First-principles data

crystal  symmetry  method  remark  result
NiGa2S4  C2  DFT-r2SCAN  -  mean local plus induced spin moment per Ni atom 2 μB
EuHg  Pm-3m  r²SCAN+U  -  mean local plus induced spin moment per Eu atom 7.3 μB
C9H4MnN2O4  P2_1/c  r²SCAN+rVV10  -  mean local plus induced spin moment per Mn atom 5 μB
Ba2RuO3  Immm  DFT-r2SCAN  With all its spins parallel, the crystal lies 26 meV per spin above this order in r2SCAN, which is far less than in the model. So its spins don't follow the model, and none of these values can be relied on  mean local plus induced spin moment per Ru atom 1.59 μB
NaCaMnCl5  C2/c  r²SCAN+U+rVV10  -  mean local plus induced spin moment per Mn atom 5 μB
Ba3IrO6  C2/m  DFT-r2SCAN  -  mean local plus induced spin moment per Ir atom 2.89 μB
SrCrN2  P21/c  DFT-r2SCAN  -  mean local plus induced spin moment per Cr atom 1.26 μB
LiNbO3-type FeScO3  R3c  DFT-r2SCAN  -  mean local plus induced spin moment per Fe atom 4.74 μB
BaZnIrO5  C2/c  DFT-r2SCAN  With all its spins parallel, the crystal lies 55 meV per spin above this order in r2SCAN, which is far more than in the model. So its spins don't follow the model, and none of these values can be relied on  mean local plus induced spin moment per Ir atom 2.69 μB
La3FeInS7  P63  DFT-r2SCAN  -  mean local plus induced spin moment per Fe atom 3.91 μB
NiAuF  Pmn2_1  DFT-r2SCAN  -  mean local plus induced spin moment per Ni atom 1.49 μB
CaMn(PO4)2  P-3  r²SCAN+U  -  mean local plus induced spin moment per Mn atom 3 μB
CaMnO3  Pnma  r²SCAN+U  -  mean local plus induced spin moment per Mn atom 3 μB
ScTiSn  P4/nmm  DFT-r2SCAN  -  mean local plus induced spin moment per Ti atom 0.88 μB
Mg14FeVO16  P4/mmm  DFT-r2SCAN  -  mean local plus induced spin moment per Fe atom 3.94 μB; mean local plus induced spin moment per V atom 2.96 μB
urusovite CuAlO(AsO4)  -  DFT-r2SCAN  -  mean local plus induced spin moment per Cu atom 1 μB
Mg2Al3TiS8  R-3m  DFT-r2SCAN  -  mean local plus induced spin moment per Ti atom 1 μB
BaYMn2O5  P4/mmm  DFT-r2SCAN  -  mean local plus induced spin moment per Mn atom 4.35 μB
Ba3Fe2RhO9  P6_3mc  DFT-r2SCAN  -  mean local plus induced spin moment per Rh atom 2.54 μB
MgMn2(PO4)2  P-1  r²SCAN+U  -  mean local plus induced spin moment per Mn atom 5 μB
BiCrO3  Pnma  DFT-r2SCAN  -  mean local plus induced spin moment per Cr atom 2.94 μB
LiMnF4  I4_1md  r²SCAN+U  -  mean local plus induced spin moment per Mn atom 4 μB
Fe2WO6  Pnnm  DFT-r2SCAN  -  mean local plus induced spin moment per Fe atom 4.8 μB
CsMnIn2Cl5  I4/mcm  r²SCAN+U+rVV10  -  mean local plus induced spin moment per Mn atom 5 μB
ErCoGa  Pnma  DFT-r2SCAN  -  mean local plus induced spin moment per Co atom 1.06 μB
AgWO4  P2/c  DFT-r2SCAN  -  mean local plus induced spin moment per Ag atom 0.90 μB
cubic perovskite LaNiO3  -  DFT-r2SCAN  -  mean local plus induced spin moment per Ni atom 1 μB
V4Cr3Rh  P4/mmm  DFT-r2SCAN  -  mean local plus induced spin moment per V atom 1.04 μB
BiCoOsO6  P312  DFT-r2SCAN  -  mean local plus induced spin moment per Os atom 1.98 μB
Fe2SnSb2  C2/c  DFT-r2SCAN  -  mean local plus induced spin moment per Fe atom 2.22 μB
Mn2Zr3Se8  C2/m  r²SCAN+rVV10  -  mean local plus induced spin moment per Mn atom 5 μB
AgCd(SO4)2  C2/m  DFT-r2SCAN  -  mean local plus induced spin moment per Ag atom 1 μB